Formula & Symmetry & System & Theory & Lowest zone-centre optic mode frequency (negative when imaginary) [cm-1] & Tr(κ$_L$)/3 at 300 K [W m⁻¹ K⁻¹] & Lattice contribution to the thermal conductivity normal to the c axis at 300 K [W m⁻¹ K⁻¹] & c-axis lattice thermal conductivity at 300 K [W m⁻¹ K⁻¹] & Lattice thermal conductivity (κ$_{xx}$ + κ$_{yy}$ + κ$_{zz}$)/3 at 300 K with one isotope per element [W m⁻¹ K⁻¹] \\
\hline
Al$_2$Se$_2$Te & No. 109 & at 4 GPa & PBEsol & 40.62 & 2.456 & 2.488 & 2.393 & 2.497 \\